Computed values

Pd$_{8}$BiP$_{2}$ (space group #12) was studied in r²SCAN, where its electrons per atom (filled shells, Pd 4d) equals 9.2, its band centre from the Fermi level (filled shells, Pd 4d) equals -3.17 eV, its electrons per atom (filled shells, Bi 6s) equals 1.7, its band centre from the Fermi level (filled shells, Bi 6s) equals -11.49 eV, its electrons per atom (filled shells, Bi 6p) equals 3.2 and its band centre from the Fermi level (filled shells, Bi 6p) equals -4.05 eV. TlZnBe$_{3}$F$_{9}$ (space group #188) was studied in r²SCAN, where its electrons per atom (filled shells, F 2p) equals 5.6 and its band centre from the valence band top (filled shells, F 2p) equals -3.10 eV. In$_{6}$Ga$_{8}$Sn (space group #148) was studied in r²SCAN, where its electrons per atom (filled shells, In 5s) equals 1.1, its band centre from the Fermi level (filled shells, In 5s) equals -5.09 eV, its electrons per atom (filled shells, In 5p) equals 1.7, its band centre from the Fermi level (filled shells, In 5p) equals -3.72 eV, its electrons per atom (filled shells, Ga 4s) equals 1.2 and its band centre from the Fermi level (filled shells, Ga 4s) equals -5.89 eV. Within r²SCAN, Ca$_{4}$PdAu$_{3}$ (space group #25) is found to have an electrons per atom (filled shells, Pd 4d) of 9.7, a band centre from the Fermi level (filled shells, Pd 4d) of -2.63 eV, an electrons per atom (filled shells, Au 5d) of 9.8 and a band centre from the Fermi level (filled shells, Au 5d) of -4.87 eV. Within r²SCAN, Ca6NiAg2 (space group P21/c) is found to have an electrons per atom (filled shells, Ni 3d) of 9.2, a band centre from the Fermi level (filled shells, Ni 3d) of -1.61 eV, an electrons per atom (filled shells, Ag 4d) of 9.9 and a band centre from the Fermi level (filled shells, Ag 4d) of -5.05 eV. Au$_{5}$Ge$_{2}$Bi$_{2}$ (space group #12) was studied in r²SCAN, where its electrons per atom (filled shells, Bi 6s) equals 1.9, its band centre from the Fermi level (filled shells, Bi 6s) equals -11.12 eV, its electrons per atom (filled shells, Bi 6p) equals 3.2 and its band centre from the Fermi level (filled shells, Bi 6p) equals -3.03 eV. BiCuO$_{3}$ (space group #62) was studied in r²SCAN, where its electrons per atom (filled shells, Bi 6s) equals 1.7, its band centre from the valence band top (filled shells, Bi 6s) equals -8.16 eV, its electrons per atom (filled shells, Bi 6p) equals 1.4, its band centre from the valence band top (filled shells, Bi 6p) equals -3.33 eV, its electrons per atom (filled shells, Cu 3d) equals 9.0 and its band centre from the valence band top (filled shells, Cu 3d) equals -3.40 eV. VFe$_{14}$Si (space group #65) was studied in r²SCAN, where its electrons per atom (filled shells, V 3d) equals 3.9, its band centre from the Fermi level (filled shells, V 3d) equals -2.71 eV, its electrons per atom (filled shells, Fe 3d) equals 6.8, its band centre from the Fermi level (filled shells, Fe 3d) equals -2.47 eV, its electrons per atom (filled shells, Si 3p) equals 3.4 and its band centre from the Fermi level (filled shells, Si 3p) equals -4.58 eV.